Q: What does r2SCAN+U give for GaFeBi2O6 (P21/c)?
A: The distance to the convex hull is 57 meV atom⁻¹, the crystal density is 8.94 g/cm³ and the formation energy with SOC is -1.507 eV/atom.

Task: estimate the r2SCAN+rVV10 result for NbTlCsBr6 (C2/c).
Answer: distance to the convex hull 98 meV atom⁻¹, cohesive energy (E_coh) 3.31 eV/atom, crystal density 4.50 g/cm³ and formation energy with SOC -1.197 eV/atom

Task: estimate the r2SCAN+U result for purpurite (manganese(III) phosphate).
Answer: distance to the convex hull 16 meV atom⁻¹ and crystal density 3.60 g/cm³
In experiments on it, the density is 3.4 g/cm³ (purpurite).

Task: estimate the r2SCAN+rVV10 result for Ta3PoI7 (P3m1).
Answer: distance to the convex hull 3 meV atom⁻¹, cohesive energy (E_coh) 3.92 eV/atom, crystal density 7.59 g/cm³ and formation energy with SOC -0.469 eV/atom

Task: estimate the r²SCAN result for SnCdCaO4 (Imma).
Answer: distance to the convex hull 54 meV atom⁻¹, cohesive energy (E_coh) 4.63 eV/atom, crystal density 5.53 g/cm³ and formation energy with SOC -2.086 eV/atom

Q: What does r²SCAN give for UNa5S5 (C2/m)?
A: The distance to the convex hull is 11 meV atom⁻¹, the cohesive energy (E_coh) is 3.83 eV/atom, the crystal density is 3.18 g/cm³ and the formation energy with SOC is -1.505 eV/atom.

Q: What does r2SCAN+rVV10 give for C6H5FN2O (P21/c)?
A: The distance to the convex hull is 389 meV atom⁻¹, the cohesive energy (E_coh) is 4.94 eV/atom and the crystal density is 1.60 g/cm³.

Task: estimate the r2SCAN+U result for AgCoPO4 (I-4).
Answer: distance to the convex hull 23 meV atom⁻¹ and crystal density 4.33 g/cm³

Task: estimate the r2SCAN+rVV10 result for Sr2RaS3 (P-3m1).
Answer: distance to the convex hull 25 meV atom⁻¹, cohesive energy (E_coh) 4.86 eV/atom, crystal density 4.61 g/cm³ and formation energy with SOC -2.398 eV/atom

Q: What does r2SCAN+rVV10 give for ZrPbK2Te4 (P2/m)?
A: The distance to the convex hull is 0.0 meV atom⁻¹, the cohesive energy (E_coh) is 3.65 eV/atom, the crystal density is 5.31 g/cm³ and the formation energy with SOC is -1.004 eV/atom.

Q: What does r²SCAN give for Cu3Zn(OH)6Cl2 (R-3m)?
A: The distance to the convex hull is 0.0 meV atom⁻¹, the cohesive energy (E_coh) is 3.63 eV/atom and the crystal density is 3.77 g/cm³.

Task: estimate the r2SCAN+rVV10 result for GaInZnTe2Se2 (P1).
Answer: distance to the convex hull 28 meV atom⁻¹, cohesive energy (E_coh) 3.13 eV/atom, crystal density 5.48 g/cm³ and formation energy with SOC -0.584 eV/atom

Task: estimate the r2SCAN+U result for UNiCeO6 (P-31c).
Answer: distance to the convex hull 66 meV atom⁻¹ and crystal density 7.26 g/cm³

Q: What does r2SCAN+U+rVV10 give for Fe2LiRbCl6 (P1)?
A: The distance to the convex hull is 86 meV atom⁻¹ and the crystal density is 2.70 g/cm³.

Q: What does r2SCAN+rVV10 give for AuFrI2Cl (I4/mmm)?
A: The distance to the convex hull is 7 meV atom⁻¹, the crystal density is 6.27 g/cm³ and the formation energy with SOC is -0.953 eV/atom.

Task: estimate the r2SCAN+rVV10 result for C10H15N3O2 (P2/c).
Answer: distance to the convex hull 248 meV atom⁻¹, cohesive energy (E_coh) 4.54 eV/atom and crystal density 1.40 g/cm³